| formula | symmetry | method | electron DOS mass m_de [m0] | CB effective density of states at 300 K [per cm³] | gap to the next-higher conduction band [eV] | m_h [m0] | effective hole mass for density of states calculations [m0] | effective density of states in the valence band at 300 K [per cm³] |
|---|---|---|---|---|---|---|---|---|
| cubic RbClO4 | F-43m | DFT (r2SCAN) | 0.59 | 1.2e+19 | 1.63 | 4.4 | 18 | 2e+21 |
| tetragonal Na2LiPSe4 | No. 82 | r2SCAN+rVV10 | 0.72 | 1.5e+19 | 2.02 | 1.1 | 1.8 | 6.3e+19 |
| monoclinic C10H14N4S2 | No. 14 | r2SCAN+rVV10 | 2.8 | 1.1e+20 | 0.00 | 2.7 | 3.9 | 2e+20 |
| orthorhombic Rb2PdBr2Cl2 | No. 25 | r2SCAN+rVV10 | 1.6 | 5e+19 | 3.97 | 6.6 | 11 | 8.6e+20 |